Calculated properties

When Fr2ZnS2 (Ibam, no. 72) is calculated with r²SCAN+rVV10, the compression modulus is 25 GPa.

When Tb2O(SeO3)2 (P42/ncm) is calculated with r2SCAN, the compression modulus is 115 GPa.

We ran r²SCAN+rVV10 on HgGa4As4Se (R3m, no. 160) and found that its compression modulus is 70 GPa.

We ran r2SCAN on CeGa (Cmcm, no. 63) and found that its compression modulus is 46 GPa.

When Sr2Al3O6F (P-1, no. 2) is calculated with r2SCAN, the compression modulus is 87 GPa.

We ran PBEsol on ordered Sc0.5In0.5N (Pmmn, no. 59) and found that its compression modulus is 194 GPa.

We ran r2SCAN on Mn3Se2S4 (P3m1, no. 156) and found that its compression modulus is 25 GPa.

When La4CS3 (P2/c) is calculated with r2SCAN, the compression modulus is 84 GPa.

We ran r2SCAN on ScCu5Zn2 (P4/mmm, no. 123) and found that its compression modulus is 122 GPa.

When ferropseudobrookite (FeTi2O5) is calculated with r²SCAN+U, the compression modulus is 185 GPa.

When ScAgGe (P-62m, no. 189) is calculated with r2SCAN, the compression modulus is 103 GPa.

When SiTeS4 (P2/m, no. 10) is calculated with rev-vdW-DF2, the compression modulus is 35 GPa.